Simulation summary

Within vdW-DF-cx, monoclinic SrGeCl₄ in P2/c is found to have a magnetic moment per formula unit of 0.00 μB.

orthorhombic CaSi₇As₂ in Amm2 was studied in DFT-r2SCAN, where its magnetic moment per formula unit equals 0.00 μB.

Within DFT-r2SCAN, cubic NiThH₃ in Pm3̄m is found to have a magnetic moment per formula unit of 0.00 μB.

Within HSEsol, hexagonal Pd₆MnTa in P6̄m2 (remark: another spin order may be lower) is found to have a net magnetic moment per f.u. of 4.54 Bohr magnetons.

Within r2SCAN+rVV10, monoclinic Zn₃Hg₂Se₅ in C2 is found to have a total spin moment of 0.00 μB/formula unit.

Within r2SCAN+rVV10, orthorhombic Au₃V₂P₃ in Pmmn (remark: the magnetic order is undecided) is found to have a net magnetic moment of 0.30 μB/formula unit.

hexagonal CoFeAs in P6̄2m was studied in DFT-r2SCAN, where its magnetic moment equals 0.00 μB/formula unit.

Ni3Te2 in P21/m was studied in r2SCAN+rVV10 (remark: the magnetic order is undecided), where its total spin moment equals 0.28 μB/formula unit.